First-principles data

K2HfF6 in C2/c | r²SCAN | electronic contribution to the dielectric constant 2.22 | ionic dielectric constant 5.53 | n 1.49 | birefringence Δn 0.027 | reflectance in the transparent region below the gap 0.039 | αe 8.82 Å³ per formula unit [experiment: refractive index = 1.449 (monoclinic, single crystal, least principal value)]
MnCrNbO6 in P4_2nm | r2SCAN+U and HSE06 | electronic contribution to the dielectric constant 6.44 | ionic dielectric constant 18.0 | n 2.54 | birefringence Δn 0.186 | reflectance in the transparent region below the gap 0.189 | αe 14.3 Å³ per formula unit